{"formula": "Li2CoSn5", "sg": "I-42d", "case": "double counting: fixed, bands: pbesol, kelvin: 600", "xc": "PBEsol+DMFT at 600 K with a fixed double counting, paramagnetic", "paramagnetic DMFT band gap [eV]": 0.0, "DMFT mass renormalization": 4.31, "DMFT-calculated electronic heat capacity coefficient per f.u. [mJ/(mol K²)]": 56.0, "largest dynamically screened local magnetic moment along a single axis in the paramagnetic phase (DMFT) [μ_B]": 1.02, "largest instantaneous local magnetic moment along one axis from DMFT [μ_B]": 1.50}
{"formula": "SmCr₂Si₂", "sg": "I4/mmm", "case": "double counting: fixed, bands: r2scan, kelvin: 600", "xc": "r2SCAN+DMFT at 600 K with a fixed double counting, paramagnetic", "remark": "4f levels left out; 4f moments left out", "paramagnetic DMFT band gap [eV]": 0.0, "instantaneous local moment from dynamical mean-field theory [μ_B]": 2.68}
{"formula": "VNiGe", "sg": "Pnma", "xc": "PBEsol+DMFT at 600 K with a fixed double counting, paramagnetic", "paramagnetic DMFT band gap [eV]": 0.0, "DMFT mass renormalization": 1.67, "DMFT-calculated electronic heat capacity coefficient per f.u. [mJ/(mol K²)]": 11.6, "instantaneous local moment from dynamical mean-field theory [μ_B]": 2.1, "DMFT persistent local moment [μ_B]": 0.75}
{"formula": "ThNi₅P₂", "sg": "Immm", "xc": "PBEsol+DMFT at 600 K with a fixed double counting, paramagnetic", "paramagnetic DMFT band gap [eV]": 0.0, "DMFT mass renormalization": 1.31, "DMFT-calculated electronic heat capacity coefficient per f.u. [mJ/(mol K²)]": 19.4, "largest instantaneous local magnetic moment along one axis from DMFT [μ_B]": 1.01, "largest dynamically screened local magnetic moment along a single axis in the paramagnetic phase (DMFT) [μ_B]": 0.11}
{"formula": "NbMnSi", "sg": "Pnma", "case": "double counting: fixed, bands: r2scan, kelvin: 600", "xc": "r2SCAN+DMFT at 600 K with a fixed double counting, paramagnetic", "paramagnetic DMFT band gap [eV]": 0.0, "largest dynamically screened local magnetic moment along a single axis in the paramagnetic phase (DMFT) [μ_B]": 1.55, "largest instantaneous local magnetic moment along one axis from DMFT [μ_B]": 2.38}
{"formula": "TaFe₂AlC₂", "sg": "P6₃/mmc", "case": "double counting: fixed, bands: r2scan, kelvin: 600", "xc": "r2SCAN+DMFT at 600 K with a fixed double counting, paramagnetic", "paramagnetic DMFT band gap [eV]": 0.0, "DMFT mass renormalization": 1.25, "DMFT-calculated electronic heat capacity coefficient per f.u. [mJ/(mol K²)]": 9.3, "largest dynamically screened local magnetic moment along a single axis in the paramagnetic phase (DMFT) [μ_B]": 0.17, "largest instantaneous local magnetic moment along one axis from DMFT [μ_B]": 1.67}
{"formula": "Mn₂AlSn₃Si₃", "sg": "Cmcm", "case": "double counting: fixed, bands: pbesol, kelvin: 600", "xc": "PBEsol+DMFT at 600 K with a fixed double counting, paramagnetic", "paramagnetic DMFT band gap [eV]": 0.0, "DMFT mass renormalization": 1.15, "DMFT-calculated electronic heat capacity coefficient per f.u. [mJ/(mol K²)]": 10.5, "DMFT persistent local moment [μ_B]": 0.16, "largest instantaneous local magnetic moment along one axis from DMFT [μ_B]": 1.75}
{"formula": "Fe₃Co₄Ge", "sg": "P4/mmm", "case": "double counting: fixed, bands: r2scan, kelvin: 600", "xc": "r2SCAN+DMFT at 600 K with a fixed double counting, paramagnetic", "paramagnetic DMFT band gap [eV]": 0.0, "largest dynamically screened local magnetic moment along a single axis in the paramagnetic phase (DMFT) [μ_B]": 2.50, "largest instantaneous local magnetic moment along one axis from DMFT [μ_B]": 2.74}
{"formula": "AcFeNiGe2", "sg": "I-4m2", "case": "double counting: fixed, bands: r2scan, kelvin: 600", "xc": "r2SCAN+DMFT at 600 K with a fixed double counting, paramagnetic", "paramagnetic DMFT band gap [eV]": 0.0, "largest dynamically screened local magnetic moment along a single axis in the paramagnetic phase (DMFT) [μ_B]": 1.51, "largest instantaneous local magnetic moment along one axis from DMFT [μ_B]": 2.17}
{"formula": "NiAlS₂", "sg": "I2₁2₁2₁", "case": "double counting: fixed, bands: pbesol, kelvin: 600", "xc": "PBEsol+DMFT at 600 K with no U on the anions and a fixed double counting, paramagnetic", "paramagnetic DMFT band gap [eV]": 1.1, "largest dynamically screened local magnetic moment along a single axis in the paramagnetic phase (DMFT) [μ_B]": 0.90, "largest instantaneous local magnetic moment along one axis from DMFT [μ_B]": 1.03}
{"formula": "CaMo₂O₄", "sg": "I-4m2", "case": "double counting: following, bands: pbesol, kelvin: 600", "xc": "PBEsol+DMFT at 600 K, paramagnetic", "paramagnetic DMFT band gap [eV]": 0.0, "largest dynamically screened local magnetic moment along a single axis in the paramagnetic phase (DMFT) [μ_B]": 0.88, "largest instantaneous local magnetic moment along one axis from DMFT [μ_B]": 1.81}
{"formula": "Zr₃VO", "sg": "Pm-3m", "xc": "PBEsol+DMFT at 600 K with a fixed double counting, paramagnetic", "paramagnetic DMFT band gap [eV]": 0.0, "DMFT mass renormalization": 1.54, "DMFT-calculated electronic heat capacity coefficient per f.u. [mJ/(mol K²)]": 12.9, "instantaneous local moment from dynamical mean-field theory [μ_B]": 2.24, "DMFT persistent local moment [μ_B]": 1.03}
{"formula": "LiTi₃Te₆", "sg": "P-3m1", "xc": "PBEsol+DMFT at 600 K with a fixed double counting, paramagnetic", "paramagnetic DMFT band gap [eV]": 0.0, "DMFT mass renormalization": 1.30, "DMFT-calculated electronic heat capacity coefficient per f.u. [mJ/(mol K²)]": 17.0, "largest instantaneous local magnetic moment along one axis from DMFT [μ_B]": 1.60, "largest dynamically screened local magnetic moment along a single axis in the paramagnetic phase (DMFT) [μ_B]": 0.31}
{"formula": "CuNi₂O₄", "sg": "Fd-3m", "case": "double counting: fixed, bands: pbesol, kelvin: 600", "xc": "PBEsol+DMFT at 600 K with a fixed double counting, paramagnetic", "paramagnetic DMFT band gap [eV]": 0.0, "DMFT mass renormalization": 2.13, "DMFT-calculated electronic heat capacity coefficient per f.u. [mJ/(mol K²)]": 27.3, "largest dynamically screened local magnetic moment along a single axis in the paramagnetic phase (DMFT) [μ_B]": 0.63, "largest instantaneous local magnetic moment along one axis from DMFT [μ_B]": 1.39}
{"formula": "Ti₁₀GeSb₆", "sg": "P-31m", "xc": "r2SCAN+DMFT at 600 K with a fixed double counting, paramagnetic", "paramagnetic DMFT band gap [eV]": 0.0, "DMFT mass renormalization": 1.22, "DMFT-calculated electronic heat capacity coefficient per f.u. [mJ/(mol K²)]": 30.8, "largest instantaneous local magnetic moment along one axis from DMFT [μ_B]": 1.64, "largest dynamically screened local magnetic moment along a single axis in the paramagnetic phase (DMFT) [μ_B]": 0.16}
{"formula": "LaNi₂Rh₅B₂", "sg": "Cmmm", "case": "double counting: fixed, bands: r2scan, kelvin: 600", "xc": "r2SCAN+DMFT at 600 K with a fixed double counting, paramagnetic", "paramagnetic DMFT band gap [eV]": 0.0}
{"formula": "MnFeGa₂", "sg": "P4/mmm", "case": "double counting: fixed, kelvin: 600", "xc": "r2SCAN+DMFT at 600 K with a fixed double counting, paramagnetic", "paramagnetic DMFT band gap [eV]": 0.0, "largest dynamically screened local magnetic moment along a single axis in the paramagnetic phase (DMFT) [μ_B]": 2.78, "largest instantaneous local magnetic moment along one axis from DMFT [μ_B]": 3.13}
{"formula": "HfTi₃", "sg": "P6₃/mmc", "case": "double counting: fixed, bands: r2scan, kelvin: 600", "xc": "r2SCAN+DMFT at 600 K with a fixed double counting, paramagnetic", "paramagnetic DMFT band gap [eV]": 0.0, "DMFT mass renormalization": 1.15, "DMFT-calculated electronic heat capacity coefficient per f.u. [mJ/(mol K²)]": 9.0, "largest dynamically screened local magnetic moment along a single axis in the paramagnetic phase (DMFT) [μ_B]": 0.11, "largest instantaneous local magnetic moment along one axis from DMFT [μ_B]": 1.62}
{"formula": "Ti5Co2ZnC5", "sg": "P4/mmm", "case": "double counting: fixed, bands: pbesol, kelvin: 600", "xc": "PBEsol+DMFT at 600 K with a fixed double counting, paramagnetic", "paramagnetic DMFT band gap [eV]": 0.0, "DMFT mass renormalization": 1.65, "DMFT-calculated electronic heat capacity coefficient per f.u. [mJ/(mol K²)]": 21.5, "largest dynamically screened local magnetic moment along a single axis in the paramagnetic phase (DMFT) [μ_B]": 0.51, "largest instantaneous local magnetic moment along one axis from DMFT [μ_B]": 1.52}
{"formula": "Hf₂Nb₂Fe₄Ge₃Si₄", "sg": "I4/mmm", "case": "u: 7.1, double counting: fixed, kelvin: 600", "xc": "PBEsol+DMFT at 600 K with U = 7.1 eV and a fixed double counting, paramagnetic", "paramagnetic DMFT band gap [eV]": 0.0, "DMFT mass renormalization": 1.66, "DMFT-calculated electronic heat capacity coefficient per f.u. [mJ/(mol K²)]": 50.7, "largest dynamically screened local magnetic moment along a single axis in the paramagnetic phase (DMFT) [μ_B]": 0.62, "largest instantaneous local magnetic moment along one axis from DMFT [μ_B]": 1.79}
{"formula": "CoPd2CuGe2", "sg": "C2/m", "case": "double counting: fixed, bands: r2scan, kelvin: 600", "xc": "r2SCAN+DMFT at 600 K with a fixed double counting, paramagnetic", "paramagnetic DMFT band gap [eV]": 0.0, "largest dynamically screened local magnetic moment along a single axis in the paramagnetic phase (DMFT) [μ_B]": 0.49, "largest instantaneous local magnetic moment along one axis from DMFT [μ_B]": 1.44}
{"formula": "NiFeSe₄", "sg": "P2/m", "case": "double counting: fixed, bands: r2scan, kelvin: 600", "xc": "r2SCAN+DMFT at 600 K with a fixed double counting, paramagnetic", "paramagnetic DMFT band gap [eV]": 0.0, "largest dynamically screened local magnetic moment along a single axis in the paramagnetic phase (DMFT) [μ_B]": 0.59, "largest instantaneous local magnetic moment along one axis from DMFT [μ_B]": 1.37}
{"formula": "NbGa₄", "sg": "Im-3m", "case": "double counting: fixed, bands: pbesol, kelvin: 600", "xc": "PBEsol+DMFT at 600 K with a fixed double counting, paramagnetic", "paramagnetic DMFT band gap [eV]": 0.0, "DMFT mass renormalization": 1.10, "DMFT-calculated electronic heat capacity coefficient per f.u. [mJ/(mol K²)]": 15.2, "largest dynamically screened local magnetic moment along a single axis in the paramagnetic phase (DMFT) [μ_B]": 0.30, "largest instantaneous local magnetic moment along one axis from DMFT [μ_B]": 1.71}
{"formula": "Ca2Ru3Ir2B4", "sg": "Fmmm", "xc": "r2SCAN+DMFT at 600 K with a fixed double counting, paramagnetic", "paramagnetic DMFT band gap [eV]": 0.0, "DMFT mass renormalization": 1.07, "DMFT-calculated electronic heat capacity coefficient per f.u. [mJ/(mol K²)]": 14.2, "largest instantaneous local magnetic moment along one axis from DMFT [μ_B]": 1.42, "largest dynamically screened local magnetic moment along a single axis in the paramagnetic phase (DMFT) [μ_B]": 0.09}
{"formula": "Zr₆NiBi₂", "sg": "P-62m", "xc": "r2SCAN+DMFT at 600 K with a fixed double counting, paramagnetic", "paramagnetic DMFT band gap [eV]": 0.0, "DMFT mass renormalization": 1.00, "DMFT-calculated electronic heat capacity coefficient per f.u. [mJ/(mol K²)]": 16.4, "largest instantaneous local magnetic moment along one axis from DMFT [μ_B]": 1.06, "largest dynamically screened local magnetic moment along a single axis in the paramagnetic phase (DMFT) [μ_B]": 0.10}
{"formula": "Ti2Mn2FeSn", "sg": "P-3m1", "case": "double counting: fixed, bands: pbesol, kelvin: 600", "xc": "PBEsol+DMFT at 600 K with a fixed double counting, paramagnetic", "paramagnetic DMFT band gap [eV]": 0.0, "DMFT mass renormalization": 2.27, "DMFT-calculated electronic heat capacity coefficient per f.u. [mJ/(mol K²)]": 52.8, "largest dynamically screened local magnetic moment along a single axis in the paramagnetic phase (DMFT) [μ_B]": 1.38, "largest instantaneous local magnetic moment along one axis from DMFT [μ_B]": 2.39}
{"formula": "Fe₂Pt", "sg": "I4₁/amd", "case": "double counting: fixed, kelvin: 600", "xc": "r2SCAN+DMFT at 600 K with a fixed double counting, paramagnetic", "paramagnetic DMFT band gap [eV]": 0.0, "largest instantaneous local magnetic moment along one axis from DMFT [μ_B]": 2.61}
{"formula": "KSrRhNbO6", "sg": "Fddd", "case": "double counting: following, bands: pbesol, kelvin: 600", "xc": "PBEsol+DMFT at 600 K, paramagnetic", "paramagnetic DMFT band gap [eV]": 0.0, "DMFT mass renormalization": 1.62, "DMFT-calculated electronic heat capacity coefficient per f.u. [mJ/(mol K²)]": 27.2, "largest dynamically screened local magnetic moment along a single axis in the paramagnetic phase (DMFT) [μ_B]": 0.51, "largest instantaneous local magnetic moment along one axis from DMFT [μ_B]": 1.37}
{"formula": "L10 CoPd", "case": "double counting: fixed, kelvin: 600", "xc": "PBEsol+DMFT at 600 K with a fixed double counting, paramagnetic", "paramagnetic DMFT band gap [eV]": 0.0, "largest dynamically screened local magnetic moment along a single axis in the paramagnetic phase (DMFT) [μ_B]": 1.80, "largest instantaneous local magnetic moment along one axis from DMFT [μ_B]": 1.96, "experiment": "Pd0.5Co0.5 (alloy): band gap = 0 eV (metallic, no gap)"}
{"formula": "FePdAs", "sg": "P4/nmm", "case": "j: 0.4, double counting: fixed, bands: r2scan, kelvin: 600", "xc": "r2SCAN+DMFT at 600 K with J = 0.4 eV and a fixed double counting, paramagnetic", "paramagnetic DMFT band gap [eV]": 0.0, "largest dynamically screened local magnetic moment along a single axis in the paramagnetic phase (DMFT) [μ_B]": 0.48, "largest instantaneous local magnetic moment along one axis from DMFT [μ_B]": 1.63}
{"formula": "Fe₆Ga₂Al", "sg": "C2/m", "xc": "r2SCAN+DMFT at 600 K with a fixed double counting, paramagnetic", "paramagnetic DMFT band gap [eV]": 0.0, "largest instantaneous local magnetic moment along one axis from DMFT [μ_B]": 2.24, "largest dynamically screened local magnetic moment along a single axis in the paramagnetic phase (DMFT) [μ_B]": 1.57}
{"formula": "Ti₅N₂", "sg": "C2/c", "xc": "PBEsol+DMFT at 600 K with a fixed double counting, paramagnetic", "paramagnetic DMFT band gap [eV]": 0.0, "DMFT mass renormalization": 1.20, "DMFT-calculated electronic heat capacity coefficient per f.u. [mJ/(mol K²)]": 11.7, "largest instantaneous local magnetic moment along one axis from DMFT [μ_B]": 1.60, "largest dynamically screened local magnetic moment along a single axis in the paramagnetic phase (DMFT) [μ_B]": 0.14}